Computed values

We ran r2SCAN on HfRhIrAl (space group F4̄3m) and found that its heat of formation is -1.1 eV atom⁻¹. We ran MACE-MPA-0 (machine-learned potential) on Sr₂InO₃H (space group I4mm) and found that its heat of formation is -1.9 eV atom⁻¹.